BaSrI3 (Cmc21) / r2SCAN+rVV10 / net moment per formula unit 0.00 μB
Li2BaGeS4 (I-42m) / r2SCANh / total magnetic moment per formula unit 0.00 μB
RbHfTi2N4 (P21/m) / DFT (r2SCAN) / net magnetic moment 0.00 μB/formula unit
MgVSiO4 (Pnma) / r2SCAN+U / magnetic moment per formula unit 0.00 μB